Calculated properties

Task: estimate the rVV10 result for C$_{5}$H$_{4}$F$_{2}$OS$_{2}$ (space group C2/c) (remark: doubtful).
Answer: directionally averaged hole effective mass (harmonic mean) 3.266 m_0

Task: estimate the r2SCAN result for AgCd2AlS4 (space group I-42m).
Answer: directionally averaged hole effective mass (harmonic mean) 1.339 m_0

Q: What does r²SCAN+D3(BJ) give for CuLuBaSe$_{3}$ (space group Cmcm)?
A: The directionally averaged hole effective mass (harmonic mean) is 0.492 m_0.

Q: What does r2SCAN give for CdCu$_{2}$SiS$_{2}$Se$_{2}$ (space group C2) (+0.75% [100]/[010] shear strain)?
A: The directionally averaged hole effective mass (harmonic mean) is 0.457 m_0, the strain-induced change in total energy is 0.145 meV per atom and the shearing stress (τ) is 0.300 GPa.